PBEsol gives WCrFe [No. 74] a calculated band gap of 0.0 eV.